| Crystal | Symmetry | Theory | Result |
|---|---|---|---|
| NaBa2La2Zn12 | I4/mmm | r²SCAN | unit cell volume 815.0 Å³; number of atoms in the cell 34 |
| AgTe3 | Im-3m | LDA | unit cell volume (8 atoms) 214.6 Å³ |